crystal; symmetry; case; functional; remark; result
hexagonal holmium trihydride; -; -; hybrid DFT (HSE06); -; "intrinsic Seebeck coefficient along the a axis at 300 K 19 uV/K; intrinsic Seebeck coefficient along the a axis at 600 K 13 uV/K; intrinsic Seebeck coefficient along the a axis at 900 K 11 uV/K; intrinsic c-axis thermopower at 300 K 77 uV/K; intrinsic c-axis thermopower at 600 K 54 uV/K; intrinsic c-axis thermopower at 900 K 45 uV/K"
Al6InP4Sb3; Cm; -; PET-OMat-S+D3(BJ) (machine-learned potential); -; V/N 24.2 Å³/atom
L21 InNi2U; -; +1.2% biaxial strain in the (001) plane; SevenNet-l3i5 (machine-learned potential); -; V/N 17.1 Å³/atom
amorphous Ta2O5; -; Sn on Ta's site, mean over sites; DFT (r2SCAN); "the same calculation in HSE06 failed its lab check; a learned potential made the glass"; "(0/-) defect level above the top of the valence band 0.41 eV; (-/2-) defect level above the top of the valence band 3.86 eV; (2-/3-) defect level above the top of the valence band 2.45 eV; (-/3-) defect level above the top of the valence band 3.15 eV"
2H-Ge0.5Si0.5; -; p-type conduction; HSE06 + SOC; -; "maximum PF/τ at 300 K 4.0 ×10¹⁰ W/(m K² s); maximum PF/τ at 600 K 13 ×10¹⁰ W/(m K² s); maximum PF/τ at 900 K 27 ×10¹⁰ W/(m K² s)"
Cr2NaS4; P2/m; double counting: fixed, bands: r2scan, kelvin: 600; r²SCAN+DMFT at 600 K with a fixed double counting; -; share of the density of states projected onto magnetic ions at the poorer gap edge in dynamical mean-field theory (0 if there is no gap or a wide band sets it) 0.00 %
tellurium dioxide (100) (P4_12_12) on a Ba2ZnBi2(010) (Ibam) substrate; -; -; r²SCAN+rVV10; -; "interfacial work of separation 0.98 J/m2; shortest film–substrate distance 2.48 Å; interfacial dipole shift 0.78 eV"
YbV(AsO4)2; C2/m; -; r²SCAN+U; -; formation energy from the elements -2.18 eV/atom
C9H14N4NiS4; P-1; -; r²SCAN+rVV10; -; "n-type DOS effective mass 9.9 m0; conduction-band effective DOS at 300 K 7.8e+20 cm^-3; energy offset of the second conduction band from the first 0.01 eV; mh 7.4 m0; density-of-states mass md* for holes 8.0 m0; effective valence band density of states (300 K) 5.7e+20 cm^-3"
InLaS2; R-3m; -1.5% biaxial strain in the (0001) plane; hybrid DFT (HSE06); -; "calculated Eg (direct) 2.647 eV; mh* (harmonic average over directions) 0.347 m0; energy relative to the unstrained structure 3.357 meV atom⁻¹; avg. in-plane stress (+ = tension) -1.198 GPa"
Sr3InGa3; C2/m; -; DFT (r2SCAN); -; "Sr 4d projected DOS at the Fermi level (states/eV per Sr atom) 0.45; In 5s projected DOS at the Fermi level (states/eV per In atom) 0.020; In 5p projected DOS at the Fermi level (states/eV per In atom) 0.25; Ga 4s projected DOS at the Fermi level (states/eV per Ga atom) 0.024; Ga 4p projected DOS at the Fermi level (states/eV per Ga atom) 0.64"
ordered Sn0.0625Ge0.6875Si0.25; P1; V(Si)⁰ (site 1 of 4), 32-atom cell; hybrid DFT (HSE06); -; calculated ε(lowest unoccupied) − ε(highest occupied) 0.000 eV